{"compound": "Sc2TeS", "space_group": "R-3m", "system": "on the lattice of Y2TeS", "method": "PBEsol", "remark": "doubtful", "c-axis Drude plasma frequency [eV]": 0.740, "ρ × λ parallel to the c axis [10⁻¹⁶ Ω m²]": 280.1}